Simulation summary

SnAu2 [I4/mmm] / r2SCAN meta-GGA / atomic volume: 20.1 Å³/atom